First-principles data

| crystal | space group | case | theory | remark | result |
|---|---|---|---|---|---|
| Sn2V4Nb3 | P-3m1, trigonal | - | r2SCAN + spin-orbit coupling | - | magnetic anisotropy constant K -0.43 MJ/m³; E_MCA -0.10 meV per magnetic atom |
| NiGeTeO6 | P-31c, trigonal | - | r2SCAN+U | - | linear pressure coefficient of Eg 26.5 meV/GPa; calculated bandgap volume deformation potential αV -3.98 eV; slope of ln(magnetic moment) vs. ln(volume) -0.02; K 150 GPa |
| AlZnRh2 | Fm-3m, cubic | uniaxial strain ε = +2% along [001] | DFT (LDA) | without LO-TO splitting | ω_max(Γ) 309 cm⁻¹ |
| CsPrS2O8 | Pnna, orthorhombic | 300 K | DFT-r2SCAN | - | cutoff frequency for 50% of the phonon heat transport in 100 nm grains 44 cm⁻¹; cutoff frequency for 90% of the phonon heat transport in 100 nm grains 164 cm⁻¹ |